Calculated properties

* NaRa₂PuO₆ (space group Fm3̄m, no. 225): r²SCAN shifted to the HSE06 gap optical absorption edge at 10 μm⁻¹ (direct transitions only) 3.58 eV, α_direct at λ = 589 nm 0.00 per μm, ideal solar cell efficiency η (thickness L = 0.5 μm, direct absorption) 1.3 %
* P-3m1 Ta2C(0001) on Fm-3m BaO(100): r²SCAN+rVV10 (remark: this method failed a lab check: work of separation) work of separation 1.27 J/m²
* C₉H₇As₃ (space group P1̄, no. 2): r²SCAN+D3(BJ) average volume per atom 13.8 Å^3/atom
* Rh₆IrGa (space group P4/mmm, no. 123): r²SCAN average Bader volume of Rh 14.1 Å^3, average Bader volume of Ir 15.0 Å^3, average Bader volume of Ga 11.1 Å^3
* SrIn₄Se₇ (space group Pmn2₁, no. 31): r²SCAN+SOC spin-orbit-induced spin splitting in the valence band 10 meV, k-linear spin-splitting coefficient of the valence band 0.20 eV Å, conduction-band spin splitting 0.00 meV
* Nb₂Pd₈In (space group C2/m, no. 12): r²SCAN maximum ρλ over the transport axes 26.2 ×10⁻¹⁶ Ω m²
* cubic RuS₂(100) on a cubic PbTiO₃(100) substrate: r²SCAN+rVV10 with HSE06 band edges barrier height for holes going from the film to the substrate -0.193 eV, barrier height for electrons going from the substrate to the film -1.15 eV
* Ag₅Co₃F₁₂ (space group P6̄2m, no. 189): r²SCAN+U Drude plasma frequency 0.52 eV, rms Fermi velocity ⟨v_F²⟩^(1/2) 0.44 ×10⁵ m/s, resistivity–mean free path product (ρλ) 85.5 ×10⁻¹⁶ Ω m², lowest Drude plasma frequency 0.30 eV, largest intraband plasma frequency 0.79 eV, ρ_0λ along the best axis 37.5 ×10⁻¹⁶ Ω m²
* TaMnCoRu (space group F4̄3m, no. 216): r²SCAN 5d orbital population per Ta atom (occupied states) 3.9, centroid of the occupied Ta 5d PDOS (E_F = 0) -3.17 eV, 3d orbital population per Mn atom (occupied states) 5.6, centroid of the occupied Mn 3d PDOS (E_F = 0) -2.84 eV, 3d orbital population per Co atom (occupied states) 7.8, centroid of the occupied Co 3d PDOS (E_F = 0) -2.39 eV
* Fe₂RhSe₄ (space group C2/m, no. 12): r²SCAN+rVV10 electronic density of states at the Fermi level N(E_F) 0.42 per eV per atom
* Sr₂Pt₄Ga₃P (space group P4̄m2, no. 115): r²SCAN Sr 4d partial density of states at the Fermi level per eV per Sr atom 0.34, Pt 5d partial density of states at the Fermi level per eV per Pt atom 0.29, Ga 4s partial density of states at the Fermi level per eV per Ga atom 0.081, Ga 4p partial density of states at the Fermi level per eV per Ga atom 0.43, P 3p partial density of states at the Fermi level per eV per P atom 0.24
* Mg₂Mn₃O₈ (space group R3̄m, no. 166): r²SCAN+U and HSE06 max. polar LO freq. 739 cm^-1
* KMgCuSe₂ (space group P2/c, no. 13), at 4 GPa: GGA-PBEsol calculated E_g (direct) 1.719 eV
* Lu₃Ni₈Al (space group P6₃/mmc, no. 194): r²SCAN hyperbolic bandwidth 0.00 eV, average imaginary part of the interband relative permittivity (800–2500 nm) 52
* Na₈CeSi₆O₁₈ (space group R3̄m, no. 166), n-type carriers: r²SCAN+SOC (remark: The undoped crystal's own electrons and holes change the coefficient by 10 μV/K or more up to 10¹⁸ per cm³ at 900 K, and the second set's often at heavier doping and lower temperature too. Those values hang on the gap, and on giving electrons and holes the same relaxation time. r2SCAN usually makes a gap too narrow. HSE06 gives these bands a gap of 3.84 eV; The electrons are so heavy that they may hop rather than move in bands, which the calculation assumes) largest ratio of power factor to scattering time at 900 K 0.0027 ×10¹⁰ W/(m K² s)
* Ba₃AuO (space group C2/m, no. 12): r²SCAN+rVV10 heat of formation -1.34 eV per atom
* Ba₂Ta₃.₅Nb₁₁.₅O₃₂ (space group R3̄, no. 148), disordered solid solution: r²SCAN heat of formation -2.92 eV per atom
* indium monosulfide (InS) (space group R3m, no. 160): HSE06+SOC undoped electrical conductivity over relaxation time along the a axis at 900 K 0.00012 ×10¹⁸ per Ω m s, intrinsic c-axis conductivity per unit relaxation time (σ_c/τ) at T = 900 K 0.00022 ×10¹⁸ per Ω m s
* Tl₂HfCl₄F₂ (space group C2/m, no. 12): r²SCAN+rVV10 shifted to the HSE06 gap n(0) 1.94, high-frequency dielectric constant ε_∞ 3.76, n(589 nm) 1.98, double refraction at long wavelengths 0.133, 589 nm birefringence 0.152, Abbe number 29
* Sr₂CoTeO₆ (space group P1̄, no. 2): r²SCAN+U magnetic moment 0.00 Bohr magnetons per atom
* ZnInGa₂ (space group P4/mmm, no. 123): r²SCAN reflectance at 450 nm 92 %, reflectance at 550 nm 92 %, reflectance at 633 nm 91 %, reflectance at 650 nm 91 %
* delafossite copper aluminum oxide (space group R3̄m, no. 166): r²SCAN valence band edge slope dE_v/dT at 300 K with fixed lattice parameters 0.00 meV/K, zero-point shift ΔE_VBM without lattice expansion 134 meV, fixed-lattice ΔE_VBM(300 K) 132 meV
* terbium iron borate (TbFe₃(BO₃)₄) (space group R32, no. 155), (112̄3)-oriented surface, O-terminated, with 2 O beneath, from the bulk band edges: HSE (remark: 4f levels left out) surface electron affinity χ 4.01 eV
* Y₅NiCu₄ (space group P4/mmm, no. 123): r²SCAN closest Y–Ni contact distance 2.94 Å, closest Y–Cu contact distance 2.98 Å